Simulation summary

Calculations on BiSe (I$\bar{4}$, no. 82) with r2SCAN+rVV10 yield a total spin moment of 0.00 μB/formula unit.
Calculations on YbSrF$_{4}$ (I4$_{1}$/amd, no. 141) with r²SCAN yield a net moment per formula unit of 0.00 μB.
Calculations on MnTl$_{2}$FCl$_{3}$ (Immm, no. 71) with r2SCAN+rVV10 (remark: not the ground state) yield a total magnetic moment of 5.00 μB per formula unit.
Calculations on Co$_{2}$CuO$_{4}$ (R3m, no. 160) with GGA-PBEsol (remark: other calculations of this phase find no net moment) yield a net moment per formula unit of 1.05 μB.
With r²SCAN, we obtain for tetragonal BaO$_{2}$ (I4/mmm, no. 139) a magnetic moment of 0.00 μB/formula unit.
Calculations on Mo$_{31}$SiO$_{47}$N (P1, no. 1) with r2SCAN+U yield a magnetic moment of 3.00 μB/formula unit.
With PBEsol+SOC, we obtain for Ti2V3S4Se6 (P3m1) (remark: another spin order may be lower) a total magnetic moment per formula unit of 2.71 μB.
Calculations on hexagonal PrH$_{3}$O$_{3}$ with r²SCAN (remark: other calculations of this phase find no net moment) yield a total magnetic moment of 2.00 μB/formula unit.
With r²SCAN, we obtain for CuZr$_{3}$C (Cmcm, no. 63) a magnetic moment per formula unit of 0.00 μB.
With HSE, we obtain for Ni$_{4}$Co$_{4}$Mn (I4/mmm, no. 139) a total magnetic moment per formula unit of 14.6 μB.
Calculations on Al$_{4}$Ag$_{2}$PtCo (P4mm, no. 99) with HSE (remark: another spin order may be lower) yield a magnetic moment of 1.05 μB/formula unit.
With r2SCAN+rVV10, we obtain for Al$_{2}$AgTe$_{3}$I (Cm, no. 8) a magnetic moment of 0.00 μB per formula unit.
With HSE, we obtain for Co$_{6}$SiSb (P4/mmm, no. 123) (remark: doubtful) a magnetic moment of 0.37 μB per formula unit.
With r²SCAN, we obtain for Cu$_{3}$Li (I4/mmm, no. 139) a magnetic moment of 0.00 μB/formula unit.
Calculations on PbI$_{2}$ (P$\bar{6}$2m, no. 189) with r2SCAN+rVV10 yield a total spin moment per formula unit of 0.00 μB.
With r²SCAN, we obtain for CrCoTe$_{6}$ (R$\bar{3}$, no. 148) a magnetic moment per formula unit of 0.00 μB.